Computed values

Q: What does r2SCAN+rVV10 give for HfTiNi2 (space group P2_1/m)?
A: The conventional cell volume is 116.8 Å³ and the number of formula units Z is 2.

Q: What does r²SCAN give for lanthanum orthotantalate (space group C2/c)?
A: The volume of the conventional unit cell (24 atoms) is 331.7 Å³ and the volume per atom is 13.82 Å³.

Task: estimate the GGA-PBEsol result for Sc2C2N4O (space group C2/c).
Answer: unit cell volume 358.8 Å³ and number of atoms in the cell 36

Task: estimate the r²SCAN result for Sc4AsS3 (space group Cmmm).
Answer: unit cell volume (16 atoms) 294.4 Å³

Task: estimate the EAM (force field) result for Co2CuAg4Al (space group P4mm).
Answer: unit cell volume 120.3 Å³ and number of formula units Z 1

Task: estimate the r2SCAN+rVV10 result for Au3AsS3 (space group P-43m).
Answer: unit cell volume (Z = 4) 866.3 Å³

Q: What does GFN1-xTB (tight binding) give for Ti4CN3 (space group Pm-3m)?
A: The volume of the conventional unit cell (Z = 1) is 74.99 Å³.

Task: estimate the HSE result for niobium monoarsenide (space group P-6m2).
Answer: volume of the conventional unit cell (2 atoms) 34.49 Å³ and volume per atom 17.24 Å³

Task: estimate the r2SCAN+SOC result for CrB-type strontium monogermanide (space group Cmcm).
Answer: cell volume V (Z = 4) 230.5 Å³

Task: estimate the r2SCAN+rVV10 result for Au2TlSn2 (space group I4/mmm).
Answer: unit cell volume 255.4 Å³ and number of atoms in the cell 10

Task: estimate the LDA result for NaGeI3 (space group Pm-3m).
Answer: volume of the conventional unit cell (5 atoms) 188.0 Å³

Q: What does rVV10 give for AgC2N3 (space group Cmcm)?
A: The unit cell volume is 339.4 Å³ and the number of formula units Z is 4.